{"compound": "Ti3WRu4", "space_group": "R-3m, No. 166", "method": "optB88-vdW", "near-Fermi-level density of states (DOS, window half-width ≈ 0.4 eV) [states/eV per atom]": 1.157}
{"compound": "CoNb3S6", "space_group": "P6_322, No. 182", "method": "r2SCAN+rVV10", "mean atomic volume [Å³/atom]": 17.2}
{"compound": "Pd2Si on Ge(111)", "method": "DFT-r2SCAN", "interface energy [J m-2]": 0.64}
{"compound": "ordered Nb3Al0.5In0.5", "space_group": "Pm-3, No. 200", "method": "PET-MAD-S 1.6 (machine-learned potential)", "formation energy from the elements [eV/atom]": -0.14}
{"compound": "BaMgGa4", "space_group": "P6/mmm, No. 191", "method": "DFT-r2SCAN", "5d-projected local density of states at the Fermi level per eV per barium atom": 0.77, "4s-projected local density of states at the Fermi level per eV per gallium atom": 0.096, "4p-projected local density of states at the Fermi level per eV per gallium atom": 0.43}
{"compound": "CaTiSeO6", "space_group": "P312, No. 149", "method": "PBEsol+DMFT", "calculated band gap [eV]": 3.75}
{"compound": "lithium tantalate", "space_group": "Pnma, No. 62", "system": "Ta_Li defect", "method": "r2SCAN with HSE06 band edges", "remark": "further charges may be stable", "ZPL position for hole capture by a center of charge +3 [eV]": 3.14, "lattice relaxation energy for hole capture by the +3 charge state [eV]": 0.77, "average phonon energy for hole capture in charge state +3 [meV]": 73, "Huang–Rhys factor (lower bound) for hole capture in the +3 charge state": 10.5, "classical hole capture barrier from the configuration coordinate diagram (initial charge +3) [eV]": 1.83, "emission maximum assuming radiative hole capture by a center of charge +3 [eV]": 2.37}
{"compound": "ordered Sr0.75Ca0.25S", "space_group": "P4/mmm, No. 123", "method": "r2SCAN+rVV10", "K_0 [GPa]": 56}
{"compound": "Cs2CuAsO4", "space_group": "P2_1/m, No. 11", "method": "DFT-r2SCAN", "electron effective mass m_n* (density of states) [m_e]": 0.64, "effective density of states for electrons at room temperature [cm⁻³]": 1.3e+19, "energy separation to the next conduction band [eV]": 0.90, "effective mass (holes) [m_e]": 2.0, "hole DOS mass m_dh [m_e]": 6.3, "effective density of states in the valence band at room temperature [cm⁻³]": 4e+20}
{"compound": "lithium trivanadate", "space_group": "P2_1/m, No. 11", "method": "r2SCAN+rVV10", "elastic shear modulus [GPa]": 45, "Young's modulus of elasticity [GPa]": 112}
{"compound": "Cl in an interstitial position at the interface of a C54-phase TiSi2(010) film with Si(001)", "system": "1.35 x 10^14 cm^-2", "method": "DFT-HSE06", "remark": "another sort of site lies lower; this method puts another site lower; a lone dopant may differ; an idealized interface; the same calculation in r2SCAN failed its lab check", "Schottky barrier height for electrons, φ_Bn [eV]": 0.31, "φ_B,p [eV]": 0.84}
{"compound": "RuSbAs", "space_group": "Pmn21", "system": "(010) surface, ending in Sb over Ru", "method": "DFT-r2SCAN", "tensile surface stress τ averaged over in-plane directions [N/m]": 1.4}
{"compound": "ordered Mg0.4Zn0.6S0.8Se0.2", "space_group": "R3m, No. 160", "method": "DFT-HSE06", "calculated band gap [eV]": 3.00}
{"compound": "La8Bi3As3", "space_group": "C2, No. 5", "method": "r2SCAN+rVV10", "5d-projected local density of states at the Fermi level per eV per lanthanum atom": 1.13, "4f-projected local density of states at the Fermi level per eV per lanthanum atom": 0.11, "6s-projected local density of states at the Fermi level per eV per bismuth atom": 0.008, "6p-projected local density of states at the Fermi level per eV per bismuth atom": 0.12, "4s-projected local density of states at the Fermi level per eV per arsenic atom": 0.006, "4p-projected local density of states at the Fermi level per eV per arsenic atom": 0.10}
{"compound": "Pd4InSn", "space_group": "C2/m, No. 12", "method": "DFT-r2SCAN", "average Bader volume per Pd atom [Å³]": 17.1, "average Bader volume per In atom [Å³]": 15.0, "average Bader volume per Sn atom [Å³]": 16.3}
{"compound": "Nb3BrCl7", "space_group": "Cm", "method": "r2SCAN+rVV10", "energy above the hull (EAH) [meV/atom]": 6, "cohesive energy (E_coh) [eV/atom]": 4.40, "calculated density [g/cm³]": 4.00}
{"compound": "Cs2NaTaSe4", "space_group": "Fddd, No. 70", "method": "r2SCAN+rVV10", "electric field gradient V_zz at Se [×10²¹ V/m²]": 0.89, "selenium electric field gradient (EFG) asymmetry parameter": 0.64}
{"compound": "SrZnOTe", "space_group": "P6_3mc, No. 186", "system": "under biaxial strain of +0.75% in the (10-10) plane", "method": "DFT-r2SCAN", "c lattice constant [Å]": 12.47, "calculated density [g/cm³]": 5.199, "mean distance to the closest neighbouring atom [Å]": 2.232, "shortest Sr nearest-neighbour distance [Å]": 2.482, "longest Sr bond length in the first coordination shell [Å]": 2.490, "strain perpendicular to the (10-10) plane [%]": -0.522}
{"compound": "AcPdTaO6", "space_group": "P-31c, No. 163", "method": "DFT-r2SCAN", "in-plane (ab) electron effective mass [m_e]": 3.2, "electron mass parallel to the c-axis [m_e]": 4.7}
{"compound": "Mg5Co", "space_group": "P4/mmm", "method": "MACE-MPA-0 (machine-learned potential)", "remark": "doubtful: it relaxed to a cell whose proportions differ from the given one's by over 8%", "formation energy from the elements [eV/atom]": 0.07}
{"compound": "Ba2SbSnP", "space_group": "P2_1/m, No. 11", "system": "(100) facet, slab thickness = 14.7 Å", "method": "DFT-r2SCAN", "γ_surf [J m-2]": 0.30}
{"compound": "Si2STe2Se", "space_group": "Cm", "method": "vdW-DF2", "remark": "doubtful", "hole eff. mass (directional harmonic avg.) [m_e]": 1.414}
{"compound": "Au4Zn3Ga", "space_group": "I4/mmm, No. 139", "method": "DFT-r2SCAN", "imaginary part of the dielectric constant due to interband transitions at 3 eV": 9.2, "imaginary part of the dielectric constant due to interband transitions at 5 eV": 3.1}
{"compound": "DyLuCu2O4", "space_group": "P2/m, No. 10", "method": "DFT-HSE06", "remark": "4f levels left out", "calculated minimum vertical gap between the valence and conduction bands [eV]": 3.89}
{"compound": "Sr3CoScO6", "space_group": "R-3c, No. 167", "system": "at a temperature of 600 K", "method": "r2SCAN+U", "phonon frequency below which 50% of the heat is carried [cm-1]": 94, "phonon frequency below which 90% of the heat is carried [cm-1]": 334}
{"compound": "C4H6FKN2O6S", "space_group": "P-1", "system": "electrons", "method": "HSE06 + spin-orbit coupling", "remark": "The electrons are so heavy that they may hop rather than move in bands, which the calculation assumes", "S (900 K, doping 1e+18 cm⁻³) [μV K⁻¹]": -774, "S (900 K, doping 1e+19 cm⁻³) [μV K⁻¹]": -575, "S (900 K, doping 1e+20 cm⁻³) [μV K⁻¹]": -376, "S (900 K, doping 1e+21 cm⁻³) [μV K⁻¹]": -170}
{"compound": "Fd-3m LuIr2(110) on Pnma CaTiO3(100)", "method": "r2SCAN+rVV10", "remark": "this method failed a lab check: work of separation", "ideal work of separation [J m-2]": 2.78}
{"compound": "V6GaIr", "space_group": "F4_132, No. 210", "system": "2/2 superlattice", "method": "DFT-r2SCAN", "mean atomic volume [Å³/atom]": 13.4}
{"compound": "Ba2PdSb2", "space_group": "C2/m", "method": "r2SCAN+rVV10", "mean atomic volume [Å³/atom]": 33.5}
{"compound": "Zr3NiIr2ZnIn2", "space_group": "Amm2", "method": "DFT-r2SCAN", "Fermi-level density of states g(E_F) in the presence of SOC [per eV per atom]": 0.65}
{"compound": "strontium zinc oxide", "space_group": "Pnma, No. 62", "method": "DFT-r2SCAN", "average linear coefficient of thermal expansion (CTE) at 1000 K [10⁻⁶/K]": 13.0}
{"compound": "AgCd2AlO4", "space_group": "I-42m, No. 121", "system": "H_i defect, assuming phase equilibrium with the bulk decomposition products", "method": "r2SCAN with HSE06 band edges", "formation energy for E_F in the middle of the band gap [eV]": 0.15}